Simulation summary

At the hybrid DFT (HSE06) level, rhombohedral Cd₅Se₄Te [#160] (+1% biaxial strain in the (11-20) plane) shows an ε_zz (z normal to the (112̄0) plane) of -0.937 %.